r²SCAN+rVV10 gives InGa3S5 in #5 a total spin moment of 0.00 μB/formula unit.